Within r2SCAN+rVV10, GeNTe (C2/m) is found to have a stiffness matrix element C<sub>44</sub> of 1.0 GPa, a stiffness matrix element C<sub>55</sub> of 4.7 GPa, a stiffness matrix element C<sub>66</sub> of 19.8 GPa, a stiffness matrix element C<sub>15</sub> of -0.9 GPa, a stiffness matrix element C<sub>25</sub> of -0.6 GPa and a stiffness matrix element C<sub>35</sub> of -0.1 GPa.

VCa<sub>2</sub>O<sub>4</sub> (I4/mmm) was studied in GGA-PBEsol, where its ΔE<sub>f</sub> equals -2.90 eV per atom.

Within r2SCAN+rVV10, SnYRbS<sub>3</sub> (Pnma) is found to have a nearest-neighbour Sn–S distance of 2.51 Å, a nearest-neighbour Y–S distance of 2.68 Å and a nearest-neighbour Rb–S distance of 3.32 Å.

Within r2SCAN+rVV10, glassy CH (atomic ratio C:H = 82:18, density 2.378 g/cm³) (remark: a learned potential made the glass; this method failed its lab check; its conductivities tend to be low) is found to have a thermal conductivity at 100 K from Allen-Feldman theory of 0.405 W/mK, a thermal conductivity at 150 K from Allen-Feldman theory of 0.743 W/mK, a thermal conductivity at 200 K from Allen-Feldman theory of 1.08 W/mK, a thermal conductivity at 250 K from Allen-Feldman theory of 1.38 W/mK, a thermal conductivity at 400 K from Allen-Feldman theory of 2.02 W/mK and a thermal conductivity at 500 K from Allen-Feldman theory of 2.28 W/mK.

Within r²SCAN, ZrNbPt4 (C2/m) is found to have an average atomic basin volume of zirconium from Bader analysis of 12.0 Å³, an average atomic basin volume of niobium from Bader analysis of 12.0 Å³ and an average atomic basin volume of platinum from Bader analysis of 19.3 Å³.

Mo<sub>2</sub>C (R-3m) was studied in r²SCAN, where its resistivity at 300 K with current parallel to a equals 13 μΩ-cm and its c-axis resistivity at 300 K equals 19 μΩ-cm. When Mo2C (hexagonal, P63/mmc) is measured, the resistivity is 71 μΩ cm and the resistivity is 41 μΩ cm (single crystal, along c, approximate, annealed at 2200 C for 4 h).

a cubic HfSrO<sub>3</sub>(100) slab (HfO<sub>2</sub>-terminated, with SrO beneath, from the bulk band edges) was studied in r²SCAN, where its surface ionisation energy equals 5.24 eV.

Tb2SnS5 (Pbam) (at 600 K) was studied in r²SCAN, where its frequency ω at which the normalized cumulative κ<sub>L</sub> of 100 nm grains reaches 50% equals 66 1/cm and its frequency ω at which the normalized cumulative κ<sub>L</sub> of 100 nm grains reaches 90% equals 166 1/cm.

Co3Zn2Ga2 (R-3m) was studied in r²SCAN, where its Ga quadrupolar coupling magnitude equals 25.8 MHz and its highest Ga NQR frequency equals 12.9 MHz.

MnP-type FeP was studied in r²SCAN, where its magnetic moment equals 0.00 μB/atom.

Within r²SCAN, Al<sub>12</sub>AgSc<sub>4</sub> (Im-3m) is found to have a ħω_p of 3.29 eV, an RMS Fermi velocity of 4.85 ×10⁵ m/s and a ρλ of 23.6 ×10⁻¹⁶ Ω m².

Within r²SCAN, CuIr<sub>2</sub>MgSc<sub>4</sub> (R-3m) is found to have a rigidity modulus of 37.2 GPa, an elastic modulus (E) of 101 GPa, a negative ratio of transverse to axial strain of 0.36, a crystallographic density D<sub>x</sub> of 7.69 g/cc, a bulk modulus of 120 GPa and a universal anisotropy index (5G_V/G<sub>R</sub> + K<sub>V</sub>/K<sub>R</sub> − 6) of 0.46.